Computed values

| formula | symmetry | case | method | remark | result | observed |
|---|---|---|---|---|---|---|
| PbB4O7 | Pmn21 | - | an optimally tuned hybrid with spin-orbit coupling | - | computed band-gap energy 6.16 eV | - |
| SiIBr3 | R3m | - | rev-vdW-DF2 | - | density 3.49 g/cm^3; energy above the convex hull of competing phases 33 meV per atom | - |
| MnHf2Te2 | I4/mmm | - | r²SCAN+rVV10 | - | density 9.35 g/cm^3; energy above the convex hull of competing phases 122 meV per atom; cohesive energy Ec 4.93 eV/atom; DOS at the Fermi level 0.51 per eV per atom | - |
| Zr3ICl2 | C2/m | - | vdW-DF-cx | - | energy cost of exfoliation per unit area (ΔE_exf) 16.5 meV Å⁻² | - |
| Sc3Hg3CN | P3m1 | - | r²SCAN+rVV10 | - | mean atomic volume 17.2 Å^3/atom | - |
| LiNi2Si | Fm-3m | - | r²SCAN, from the Fermi surface | - | mean plasma frequency 6.96 eV | - |
| LiMgCu2P2 | P-3m1 | - | GGA-PBE | - | computed band-gap energy 0.00 eV | - |
| KNaAl2Si2O8 | P1 | - | r²SCAN | - | mean atomic volume 13.6 Å^3/atom | - |
| MgHgS2 | P-4m2 | - | GGA-PBEsol | - | frequency of the lowest Γ-point optical mode (negative values denote imaginary frequencies) 52.90 cm⁻¹ | - |
| Ga-I | - | - | r²SCAN | - | density 6.03 g/cm^3; energy above the convex hull of competing phases 0 meV per atom; cohesive energy Ec 2.84 eV/atom; DOS at the Fermi level 0.16 per eV per atom | density = 5.91 g/cm³ (alpha (A11)), cohesive energy = 64.9 kcal/mol (pseudotetragonal, heat of sublimation) |
| ZnTe | F-43m | -1.5% biaxial strain in the (001) plane | GGA-PBEsol | - | density 5.822 g/cm^3; mean nearest-neighbour (NN) spacing 2.615 Å; minimum first-shell coordination distance d_min of Te 2.615 Å; maximum first-shell bond length around tellurium 2.615 Å; strain perpendicular to the (001) plane 1.738 % | unstrained ZnTe (sphalerite type, F-43m): density = 5.641 g/cm³ (298 K, X-ray diffraction) |
| YbMgS2 | P4/mmm | - | r²SCAN | - | ΔHf -1.98 eV/atom | - |
| BaNb6O16 | Amm2 | - | r²SCAN with independent particles and HSE06's gap, at 589 nm | - | birefringence at 589 nm (if below the direct band gap) 0.354; index of refraction at λ = 589 nm (if hν is below the direct bandgap) 2.40 | - |
| polar orthorhombic ZrO2 | - | uniaxial [001] strain of -0.8% | r²SCAN+rVV10 | doubtful | CBM effective mass 1.31 m0 | - |
| LaPaN2Se | Amm2 | - | Slack's formula on r²SCAN+rVV10's elastic constants | - | lattice thermal conductivity at 300 K from the Slack model 6.6 W m⁻¹ K⁻¹ | - |
| HgZn4As3 | P4/mmm | neutral As antisite on the Hg site, 32-atom supercell | r²SCAN+rVV10 | - | N(E) within ~0.4 eV of EF 0.199 states/eV per atom | - |